Computed values

Calculations on AgAlSeSO8 (#12) (C2/m order with 100% unlike pairs) with M06-SX (remark: doubtful: it includes the strain energy of another functional's geometry) yield a ΔE relative to the Cm configuration of -4.189 meV per atom.